According to DFT-r2SCAN, Cu2FeSiS4 (I-42m) has an ω_max of 513 cm-1, a highest longitudinal-optic mode frequency at the Brillouin zone centre of 513 cm-1, a phonon band centre of 240 cm-1, a Debye temperature from the mean lattice vibrational frequency of 461 K, a largest gap in the vibrational density of states (VDOS) of 107 cm-1 and an energy of zero-point lattice vibrations of 44.7 meV per atom.

According to DFT-r2SCAN, Ta10Al6B (P-31m) has an unscreened intraband plasma energy of 2.82 eV, a smallest eigenvalue of the unscreened plasma frequency tensor of 2.17 eV, a lowest plasmon excitation energy of 19.92 eV, a solar absorptance of an opaque sample of 44 %, a visible light transmittance of a 10 nm film of 20 % and a width of the energy range where the principal components of Re ε differ in sign of 0.00 eV.

According to r²SCAN+rVV10, Cs3AcSb2Te6 (C2/m) has a Bader volume averaged over Cs sites of 41.1 Å^3, a Bader volume averaged over Ac sites of 27.9 Å^3, a Bader volume averaged over Sb sites of 26.0 Å^3 and a Bader volume averaged over Te sites of 48.5 Å^3.

At the r²SCAN+rVV10 level, CH7N3O4S (P2_1/c) shows a mean net atomic charge of C from Bader analysis of 1.85 e, a mean net atomic charge of H from Bader analysis of 0.52 e, a mean net atomic charge of O from Bader analysis of -1.40 e, a mean net atomic charge of N from Bader analysis of -1.31 e and a mean net atomic charge of S from Bader analysis of 4.04 e.

At the PBEsol+DMFT at 600 K with a fixed double counting, paramagnetic level, Ti2MnNiGeSi (Pmn2_1) (double counting: fixed, bands: pbesol, kelvin: 600) shows a band gap of the paramagnetic state from DMFT of 0.0 eV, a long-lived local magnetic moment (DMFT) of 1.80 μ_B and an instantaneous on-site magnetic moment m_inst (DMFT) of 2.57 μ_B.

At the DFT-r2SCAN level, La8AuSn2 (C2/m) shows an E_form of -0.53 eV per atom.

According to AM05, MgCr2O5 (Cmcm) has a near-Fermi-level density of states (DOS, window half-width ≈ 0.4 eV) of 0.356 states/eV per atom, a spin polarisation near the Fermi level of 89.09 % and a largest atomic spin magnetic moment of 1.931 μ_B.

According to DFT-r2SCAN, YPt4Ga6 (P-6m2) has an optical absorption per unit volume of a small spherical particle in water between 400 and 700 nm of 19 μm²/μm³ and an optical absorption per unit volume of a small spherical particle in water between 700 and 1350 nm of 3.8 μm²/μm³.

According to DFT-r2SCAN, TaRhGa (P-6m2) has a CIELAB lightness of 79, an a* value of 0.00, a CIE 1976 b* coordinate of -1 and a CIE 1976 a,b chroma of 1.

At the vdW-DF3-opt2 level, AsSe (arsenic monoselenide) (R-3m) shows a near-Fermi-level density of states (DOS, window half-width ≈ 0.4 eV) of 0.604 states/eV per atom.

According to r²SCAN+U, Fe(SO4)F (iron fluorosulfate) (C2/c) (at 300 K) has a median mean free path (MFP) of heat-conducting phonons of 22 nm, a median group velocity of heat-carrying phonons of 3.2 km s⁻¹ and a thermal-conductivity-weighted median phonon lifetime of 5.4 ps.

According to DFT-r2SCAN, a Ta-on-Nb substitution (Ta_Nb) (site 1 of 2) in Ti3Nb2W2N7 (P3m1) (16.7% Ta) has a near-Fermi-level density of states (DOS, window half-width ≈ 0.4 eV) of 0.353 states/eV per atom.